With r2SCAN meta-GGA, we obtain for LaRhCuGa2 (I-4m2) a resistivity times mean free path along worst axis of 12.1 ×10⁻¹⁶ Ω m².

With r2SCAN meta-GGA, we obtain for epsilon-Cu3Sb (Pmmn) an energy above competing phases of 101 meV/atom and a states at Fermi level of 0.26 per eV per atom.

Calculations on C10H12Cl4MnN2 (P-1) with r2SCAN + SOC yield a magnetic anisotropy constant of 0.0033 MJ/m³, a magnetic anisotropy energy of 0.0075 meV per magnetic atom and a spin magnetisation of 0.16 T.

With r2SCAN meta-GGA, we obtain for V4GeC2P (P-6m2) an elastic constant (C11) of 337 GPa, an elastic constant (C12) of 137 GPa, an elastic constant (C13) of 160 GPa, an elastic constant (C33) of 332 GPa and an elastic constant (C44) of 180 GPa.

Calculations on CrI2Cl (C2/m) with r2SCAN+U+rVV10 yield a field gradient Vzz (Cr) of 0.41 ×10²¹ V/m², a field gradient's asymmetry (Cr) of 0.37, a quadrupole coupling size (Cr) of 1.50 MHz, a highest NQR line (Cr) of 0.766 MHz, a field gradient Vzz (I) of -44.7 ×10²¹ V/m² and a field gradient's asymmetry (I) of 0.25.

Calculations on C9H16N3O2P (P21) with HSE06 hybrid DFT yield a computed least direct gap of 5.30 eV and a computed band gap with spin-orbit coupling of 5.19 eV.

With r2SCAN with HSE06 band edges, we obtain for a Mg atom occupying a Ga lattice site in ordered Ga0.5Al0.5P (I-42d) (in the growth limit that most favours this defect) a formation energy with Fermi level in mid gap of 0.56 eV.

Calculations on the BiRe2O6(401) surface (C2/c) with r2SCAN meta-GGA yield a surface energy of 1.28 J/m2.

Calculations on a La atom occupying a Sr lattice site in Sr3Ga2O6 (I4/mmm) (at (0, 0, 0), Wyckoff 2a) with HSE06 hybrid DFT yield a transition level above valence band (+1/0) of 2.83 eV and a transition level below conduction band (+1/0) of 0.02 eV.

With AM05, we obtain for the neutral Ar interstitial in CaIr2Ge2 (I4/mmm) (25-atom supercell, referenced to the pure elements) (remark: doubtful: it includes the strain energy of another functional's geometry) a defect formation energy of 6.66 eV.

Calculations on HgMnTc2O8 (P-3m1) with r2SCAN+U+rVV10 yield a sizes of spin moments (with spin-orbit coupling, Mn) of 4.14 μB.

With r2SCAN meta-GGA, we obtain for BaSr2Au (R-3m) an energy of formation of -0.41 eV/atom.